First-principles data

We ran DFT-r2SCAN on triclinic HfNbO3N [P-1] and found that its volume of the unit cell is 134.0 Å³ and its number of formula units Z is 2.